Computed values

r²SCAN predicts that tetragonal CdSO₄ (I4₁/amd, No. 141) has a unit cell volume of 290.4 Å³ and a number of formula units Z of 4. r²SCAN predicts that FeSbS (P21/c) has a unit cell volume (Z = 4) of 197.4 Å³. r²SCAN predicts that triclinic Cu₃Mo₂O₉ (P1̄, No. 2) has a unit cell volume of 376.3 Å³, a number of formula units Z of 2 and a volume per atom of 13.44 Å³. PET-OMATPES (a learned potential that was trained on r2SCAN), at its own relaxed structure and not DFT's gives orthorhombic Rh₂S₃ (Pbcn, No. 60) a unit cell volume (Z = 4) of 314.8 Å³ and a volume per atom of 15.74 Å³. r²SCAN gives monoclinic Li₃In(PO₄)₂ (C2/m, No. 12) a unit cell volume (28 atoms) of 283.6 Å³. HSE06 predicts that columbite-type MgV₂O₆ (Pbcn, No. 60) has a unit cell volume (36 atoms) of 361.1 Å³. PET-MAD-S 1.6 (machine-learned potential) predicts that tetragonal Y₂Au₂Sn (P4₂/mnm, No. 136) has a unit cell volume (Z = 4) of 468.7 Å³. HSE06+D3 gives As2Se3 (C2/m) a unit cell volume of 482.5 Å³ and a number of formula units Z of 4. PBEsol gives hexagonal TaLiS₂ (P6₃/mmc, No. 194) a unit cell volume (Z = 2) of 146.9 Å³ and a volume per atom of 18.37 Å³. SevenNet-l3i5 (machine-learned potential) gives rhombohedral CaSnF₄ (R3̄m, No. 166) a unit cell volume (hexagonal axes, Z = 3) of 278.5 Å³. r²SCAN gives tetragonal La₂TiN₂S₂ (I4/mmm, No. 139) a unit cell volume of 246.5 Å³ and a number of formula units Z of 2. PBEsol gives orthorhombic ordered In₀.₂₅Ga₀.₂₅Al₀.₅As₀.₅Sb₀.₅ (Fmm2, No. 42) a unit cell volume (32 atoms) of 866.8 Å³ and a volume per atom of 27.09 Å³. MACE-MPA-0 (machine-learned potential) gives orthorhombic Ta₄Pt (Fmmm, No. 69) a unit cell volume (20 atoms) of 351.7 Å³. PBE+U gives monoclinic RbKCoF₅ (C2/m, No. 12) a unit cell volume of 527.7 Å³ and a number of atoms in the cell of 32. MACE-MPA-0 (machine-learned potential) gives monoclinic LaAlHfO₅ (C2/c, No. 15) a unit cell volume (Z = 4) of 430.0 Å³. HSE06+D3(BJ) gives monoclinic ordered In₀.₂₅Al₀.₂₅Ga₀.₅Te₀.₂₅Se₀.₇₅ (Cm, No. 8) a unit cell volume of 418.7 Å³ and a number of atoms in the cell of 16. r²SCAN predicts that orthorhombic Rb₃TaSe₂Po₂ (Fmm2, No. 42) has a unit cell volume (32 atoms) of 1342 Å³. PBEsol gives CeGa2 (P6/mmm) a unit cell volume of 63.62 Å³ and a number of atoms in the cell of 3. r²SCAN gives Cr3FeCo4 (I4/mmm) a unit cell volume of 187.7 Å³ and a number of atoms in the cell of 16. HSE06 predicts that NiPt2AgAl4 (Pmmm) has a unit cell volume (8 atoms) of 113.5 Å³ and a volume per atom of 14.19 Å³. r²SCAN gives tetragonal Re₃Pt₁₂Co (P4/mmm, No. 123) a unit cell volume of 240.1 Å³, a number of formula units Z of 1 and a volume per atom of 15.01 Å³. r²SCAN predicts that tetragonal TaNbIn (I4mm, No. 107) has a unit cell volume (6 atoms) of 115.5 Å³. r²SCAN predicts that CuAl2-type FeGe₂ has a unit cell volume of 172.6 Å³ and a number of atoms in the cell of 12. r²SCAN predicts that Y2Al3In3N8 (Cmm2) has a unit cell volume of 447.5 Å³ and a number of formula units Z of 2.